Task: estimate the r2SCAN result for HfTi2NiIr2Al3 in Amm2.
Answer: ε2 at 0.5 eV excluding the intraband (Drude) term 10, ε2 at 0.75 eV excluding the intraband (Drude) term 20, ε2 at 1 eV excluding the intraband (Drude) term 38, ε2 at 1.25 eV excluding the intraband (Drude) term 50, ε2 at 1.5 eV excluding the intraband (Drude) term 40 and ε2 at 2 eV excluding the intraband (Drude) term 25

Task: estimate the r2SCAN+rVV10 result for monoclinic Gd(C2O4)Cl·3H2O in P2_1/c.
Answer: C44 23.7 GPa, C55 17.2 GPa, C66 18.5 GPa, C15 4.1 GPa, C25 0.7 GPa and C35 13.5 GPa

Q: What does HISS give for tetragonal NbNi2Si3 in P-4m2?
A: The mean atomic volume is 13.9 Å³ per atom.

Q: What does r2SCAN give for orthorhombic Hf4ZnN2 in Cmcm?
A: The 400–700 nm absorption cross section per volume of a sphere in water in the small-particle limit is 16 μm²/μm³ and the 700–1350 nm absorption cross section per volume of a sphere in water in the small-particle limit is 5.6 μm²/μm³.

Q: What does r2SCAN+rVV10 give for LaRu2(100) on a SrO(100) substrate?
A: The minimum distance across the interface d_min is 2.11 angstrom and the interface dipole Δ is 2.16 eV.

Q: What does r2SCAN give for tetragonal RuPd2Al3 in P4/mmm?
A: The real part of the dielectric function at 633 nm is -5.0 and the imaginary part of the relative permittivity at 633 nm is 15.

Q: What does r2SCAN+rVV10 give for monoclinic AuAlTe in C2/m (absolute temperature 600 K)?
A: The Λ_median of heat-carrying phonons is 19 nm, the median vg of heat-carrying phonons is 1.7 km s⁻¹ and the median lifetime of heat-carrying phonons is 10 ps.

Q: What does r2SCAN shifted to the HSE06 gap give for orthorhombic NaPtAlO4 in Imma?
A: The direct absorption edge (α = 1 μm⁻¹) is 3.82 eV, the calculated absorption edge offset above Eg is 0.16 eV, the direct absorption edge (α = 10 μm⁻¹) is 4.51 eV, the direct absorption coefficient at 589 nm is 0.00 per μm and the limiting efficiency of a 0.5-micrometre-thick solar cell based on the direct absorption spectrum is 0.3 %.